Simulation summary

| Formula | Symmetry | Case | Theory | Result |
|---|---|---|---|---|
| Na2AgAl4Si2 | I4/mmm | spin-orbit: if heavy | phonons alone in r2SCAN, at 300 K | r2SCAN electron-phonon resistivity at 300 K, SOC-corrected where applicable 22.98 μΩ cm; electron MFP at 300 K (r²SCAN, incl. SOC correction if any) 17.1 nm |
| Th2Hg3Sn3 | Pmmm | spin-orbit: if heavy | the Boltzmann equation for a metal (on r2SCAN's electron-phonon coupling, with PBEsol's spin-orbit correction) | r2SCAN electron-phonon resistivity at 300 K, SOC-corrected where applicable 33.29 μΩ cm; phonon-limited resistivity at 300 K along the most conductive direction (r2SCAN, with any spin-orbit correction) 31.79 μΩ cm; r2SCAN electrical resistivity anisotropy ratio (max/min, including any SOC correction) 1.12; electron MFP at 300 K (r²SCAN, incl. SOC correction if any) 4.7 nm; electron mean free time in the Drude model at 300 K 5.92 fs; r2SCAN square-wire resistivity ρ (w = 8 nm, T = 300 K, any SOC correction included) 46.7 μΩ cm |
| Sc3Se4 | C2/m | spin-orbit: if heavy | phonons alone in r2SCAN, at 300 K | r2SCAN electron-phonon resistivity at 300 K, SOC-corrected where applicable 37.37 μΩ cm; electron MFP at 300 K (r²SCAN, incl. SOC correction if any) 7.5 nm |
| AlB2-type vanadium diboride | P6/mmm | spin-orbit: if heavy | phonons alone in r2SCAN, at 300 K | r2SCAN electron-phonon resistivity at 300 K, SOC-corrected where applicable 8.04 μΩ cm; electron MFP at 300 K (r²SCAN, incl. SOC correction if any) 9.6 nm |